{"compound": "Al1 Nb1 V1", "space_group": "Imma, No. 74", "method": "DFT-HSE06", "unit cell volume (12 atoms) [Å³]": 184.7, "volume per atom [Å³]": 15.39}
{"compound": "Ag1 Ga1 Mg2 Se4", "space_group": "Pmn21, No. 31", "method": "r2SCAN+D4", "conventional cell volume [Å³]": 404.9, "number of atoms in the cell": 16}
{"compound": "BAl3P4", "space_group": "Cc", "method": "DFT-r2SCAN", "unit-cell volume [Å³]": 578.0, "number of formula units Z": 4}
{"compound": "tungsten monohydride", "space_group": "P63/mmc, No. 194", "method": "DFT-r2SCAN", "volume of the unit cell [Å³]": 35.11, "number of formula units Z": 2, "volume per atom [Å³]": 8.778}
{"compound": "Al4 Nb1 Sc1", "space_group": "F-43m, No. 216", "method": "DFT-HSE06", "cell volume [Å³]": 400.1, "number of atoms in the cell": 24}
{"compound": "C2 Nb1 Ta1", "space_group": "Imm2, No. 44", "method": "PET-OMAD-S (machine-learned potential)", "volume of the unit cell (8 atoms) [Å³]": 90.55}
{"compound": "Li2 Mg1 O4 Ti1", "space_group": "I-4m2, No. 119", "method": "DFT-r2SCAN", "cell volume (16 atoms) [Å³]": 142.6}
{"compound": "Cr1 Cs3 S2 Se2", "space_group": "Fmm2, No. 42", "method": "r2SCAN+rVV10", "volume of the conventional unit cell [Å³]": 1154, "number of atoms in the cell": 32}
{"compound": "Ni3PdGa8", "space_group": "Pm-3m", "method": "MS-PBEl", "cell volume V [Å³]": 187.0, "number of formula units Z": 1}
{"compound": "CsCl-type YAu", "method": "DFT-PBE", "conventional cell volume (Z = 1) [Å³]": 46.77}
{"compound": "In1 O1 Sc1", "space_group": "R-3m, No. 166", "method": "r2SCAN+D3(BJ)", "volume of the unit cell (hexagonal axes) [Å³]": 312.9, "number of formula units Z": 6}
{"compound": "Sc2HfGa", "space_group": "P4/mmm", "method": "optB86b-vdW", "cell volume (4 atoms) [Å³]": 82.19}
{"compound": "Fe1 Sb1 Y3", "space_group": "Pm-3m, No. 221", "method": "HSEsol", "cell volume V [Å³]": 126.1, "number of formula units Z": 1}
{"compound": "Ga2 N6 Na3 Sc3", "space_group": "P-6, No. 174", "method": "DFT (LDA)", "unit cell volume [Å³]": 178.3, "number of formula units Z": 1}
{"compound": "B3 In3 N4 P2", "space_group": "Amm2, No. 38", "method": "rev-vdW-DF2", "conventional cell volume (Z = 2) [Å³]": 374.2, "volume per atom [Å³]": 15.59}
{"compound": "Ge24 O72 Pb1 Si11", "space_group": "P1, No. 1", "method": "DFT-r2SCAN", "volume of the unit cell (108 atoms) [Å³]": 1638, "volume per atom [Å³]": 15.17}
{"compound": "Cr5 Mn3", "space_group": "Im-3m, No. 229", "method": "DFT-r2SCAN", "unit-cell volume (16 atoms) [Å³]": 177.1, "volume per atom [Å³]": 11.07}
{"compound": "Cl2 Hg3 P2", "space_group": "P-1, No. 2", "method": "rev-vdW-DF2", "unit cell volume (Z = 1) [Å³]": 188.6, "volume per atom [Å³]": 26.94}
{"compound": "diiron phosphide", "space_group": "Pnma, No. 62", "method": "PET-OMat-S (machine-learned potential)", "unit cell volume (Z = 4) [Å³]": 131.4, "volume per atom [Å³]": 10.95}
{"compound": "As1 Cd2 I2", "space_group": "P21/c, No. 14", "method": "r2SCAN+rVV10", "unit-cell volume [Å³]": 614.4, "number of formula units Z": 4, "volume per atom [Å³]": 30.72}
{"compound": "As1 Ga1 In1 P1", "space_group": "P3m1, No. 156", "method": "DFT-PBE", "unit cell volume [Å³]": 100.7, "number of formula units Z": 1, "volume per atom [Å³]": 25.17}
{"compound": "Co4 In3 Mg1", "space_group": "P4/mmm, No. 123", "method": "DFT-PBEsol", "cell volume V (8 atoms) [Å³]": 113.2, "volume per atom [Å³]": 14.15}
{"compound": "chalcopyrite zinc germanium diarsenide", "space_group": "I-42d, No. 122", "method": "DFT-PBEsol", "unit cell volume [Å³]": 357.8, "number of formula units Z": 4, "volume per atom [Å³]": 22.36}
{"compound": "Ge3N4", "space_group": "I-43d", "method": "DFT-PBE", "volume of the unit cell [Å³]": 325.3, "number of formula units Z": 4}